LiNbO3-type zinc metatitanate, Co substitutional on Zn (Co_Zn), in the growth that favours it most | r2SCAN with HSE06 band edges (remark: further charges may be stable) | formation energy E_f of the defect with charge +3 for a Fermi level at the top of the valence band -4.00 eV | formation energy E_f of the defect with charge +2 for a Fermi level at the top of the valence band -3.31 eV | formation energy E_f of the defect with charge +1 for a Fermi level at the top of the valence band -2.18 eV | formation energy E_f of the defect with charge -1 for a Fermi level at the top of the valence band 3.48 eV
orthorhombic YMgInGa (space group Pmmm) | r2SCAN | ρλ along the worst axis 17.1 ×10⁻¹⁶ Ω m²
KLi2Ca4Fe8As8P4 (space group C2/m) | r2SCAN | magnetic moment 0.0 μ_B/atom
Ru2PdGa4 (space group I4/mmm) | r2SCAN | DOS at the Fermi level 0.40 per eV per atom